Simulation summary

We ran r2SCAN meta-GGA on Ca2MgSn2 (P4/mbm) and found that its B0 is 43 GPa.
We ran r2SCAN meta-GGA on Ca3HfPd4 (#123) and found that its Ca 3d contribution to N(EF) in states per eV per Ca atom is 0.28, its Hf 5d contribution to N(EF) in states per eV per Hf atom is 0.96 and its Pd 4d contribution to N(EF) in states per eV per Pd atom is 0.16.
We ran HSE06 hybrid DFT on In2Cr3O8 (#12) and found that its calculated Eg (direct) is 0.87 eV.
When BaMg2Zn3 (#63) is calculated with r2SCAN meta-GGA, the unscreened free-carrier plasma energy ħω_p is 3.55 eV, the lowest unscreened intraband plasma energy over electric-field directions is 3.42 eV, the lowest plasmon frequency is 10.45 eV, the plasmonic quality factor −ε1/ε2 at 633 nm is 0.47, the opaque-surface solar absorptance α_sol is 32 % and the luminous transmittance T_lum for a 10 nm thin film is 21 %.
We ran r2SCAN+rVV10 on PtIrTe4 (#10) and found that its average interband ε₂ between 800 and 2500 nm is 24.
We ran r2SCAN meta-GGA on SrAu2GaAl (#129) and found that its spectral width of the indefinite-permittivity range is 0.00 eV and its average interband ε₂ between 800 and 2500 nm is 48.
We ran r2SCAN+rVV10 on MgF2(100) (P42/mnm) on top of WC(10-10) (P-6m2) (remark: an idealized interface; this method failed its lab check) and found that its clamped-ion interfacial 1/C is 2.9 m²/F and its EOT adder in the frozen-ion approximation is 1.0 Å.
We ran r2SCAN with HSE06 band edges on a TaNi3/AlN(10-10) Schottky contact (remark: this method failed its lab check) and found that its n-type Schottky barrier height is 2.81 eV and its p-type Schottky barrier height is 2.80 eV.